Formula	Space group	Theory	Average distance between Ru and its 13 nearest neighbours [Å]
monoclinic Co4GeRu4Si3	#6	DFT (r2SCAN)	2.656